Computed values

DFT-LDA run on CaCl2 [Fm-3m] (remark: without LO-TO splitting) finished: highest zone-center phonon = 206 cm⁻¹
HSE06 hybrid DFT run on Co2 Cs1 Se6 Ta1 [P-31m] finished: theoretical band gap = 0.91 eV
DFT (PBEsol) run on Heusler NbRu2Al, at 12 GPa (remark: without LO-TO splitting) finished: highest zone-center phonon = 334 cm⁻¹
DFT-LDA run on Mo1 Si4 W1(100) surface [C2/m], 11.7 Å film finished: mean distance to the nearest neighbour = 2.531 Å, distance between the film's outermost nuclei = 10.16 Å, shortest distance between two atoms = 2.489 Å
PBE+D3(BJ) run on GaBP2 [P-4m2] (remark: doubtful: it includes the strain energy of another functional's geometry) finished: energy of mixing from BP and GaP in the F-43m structure = 235.5 meV/atom
PET-OMat-S+D3(BJ) (machine-learned potential) run on B4PAsSb2 [I-42m] finished: elastic constant C44 = 120.1 GPa, Poisson's ratio (Hill average) = 0.173, Vickers hardness (empirical estimate) = 15.03 GPa, longitudinal speed of sound in a polycrystal = 6.810 km/s, transverse speed of sound in a polycrystal = 4.281 km/s, elastic Debye temperature = 568.8 K
BEEF-vdW run on CrB-type HfAl [Cmcm] finished: density = 8.99 g/cm³, states at Fermi level = 0.57 per eV per atom; vs experimental value: density 9.042 g/cm³ (X-ray)
r2SCAN meta-GGA run on Ag1 Rb1 Se1 [P4/nmm] finished: theoretical band gap = 0.95 eV